First-principles data

Within r2SCAN+rVV10, Ca2LaYTe4 (No. 10) is found to have a 400–700 nm absorption cross section per volume of a sphere in water in the small-particle limit of 6.9 μm²/μm³ and a 700–1350 nm absorption cross section per volume of a sphere in water in the small-particle limit of 23 μm²/μm³.